DFT results

Task: estimate the r2SCAN and r2SCAN+rVV10 result for MgCdTe2 (P3m1, no. 156).
Answer: max. polar LO freq. 277 cm-1

Q: What does r2SCAN+U and HSE06 give for Bi2NiPtO6 (R3, no. 146)?
A: The max. polar LO freq. is 632 cm-1.